Computed values

HSE predicts that YZn6Sb (P4/mmm, #123) has a unit cell volume (8 atoms) of 155.7 Å³.

PET-MAD-S 1.6 (machine-learned potential) predicts that YIn2GaN4 (P3m1, #156) has a unit cell volume of 121.7 Å³ and a number of atoms in the cell of 8.

r2SCAN+D4 predicts that InSb (indium(III) antimonide) (P4/nmm, #129) (remark: doubtful: it relaxed to a cell whose proportions differ from the given one's by over 8%) has a unit cell volume (4 atoms) of 116.9 Å³.

r²SCAN gives KAgO (I4/mmm, #139) a unit cell volume of 528.0 Å³, a number of formula units Z of 8 and a volume per atom of 22.00 Å³.

GGA-PBEsol gives Mo6AgNi (Pm-3, #200) a unit cell volume (Z = 1) of 118.5 Å³ and a volume per atom of 14.81 Å³.

r²SCAN gives V2CoB3 (Cmcm, #63) a unit cell volume (Z = 4) of 207.1 Å³ and a volume per atom of 8.630 Å³.

MACE-MPA-0 (machine-learned potential) predicts that BaCuTeO6 (P-31c, #163) has a unit cell volume of 276.2 Å³ and a number of atoms in the cell of 18.

GGA-PBEsol gives Ga5Al3N8 (Cm, #8) a unit cell volume of 352.8 Å³ and a number of formula units Z of 2.

PET-OMat-S+D3(BJ) (machine-learned potential) predicts that RbAgTe (P63/mmc) has a unit cell volume of 201.1 Å³ and a number of atoms in the cell of 6.

r²SCAN predicts that NaMg4Ta4WRu2 (P4/mmm, #123) has a unit cell volume of 229.6 Å³ and a number of atoms in the cell of 12.

r2SCAN+rVV10 gives V3Sb2 (R-3m, #166) a unit cell volume (hexagonal axes, Z = 6) of 529.5 Å³.

r2SCAN+rVV10 predicts that CsGaCl4 (cesium tetrachlorogallate) (Pnma, #62) has a unit cell volume of 752.9 Å³ and a number of formula units Z of 4.

GGA-PBE predicts that CsCl-type CaCd has a unit cell volume of 56.98 Å³ and a number of formula units Z of 1.

r²SCAN gives HfMnRh2 (Fm-3m) a unit cell volume (Z = 4) of 250.1 Å³.

r²SCAN gives Ta3Ni2C3 (I4/mmm) a unit cell volume of 179.2 Å³ and a number of formula units Z of 2.

PET-OMat-S (machine-learned potential) gives RuFeIr6 (P4/mmm) a unit cell volume of 113.0 Å³ and a number of atoms in the cell of 8.